{"formula": "ScGe2TaO6", "sg": "No. 38", "xc": "PBEsol", "n∞ (orientational average)": 2.324}
{"formula": "BaMg2S3", "sg": "P-3m1", "xc": "PBEsol", "n∞ (orientational average)": 2.422}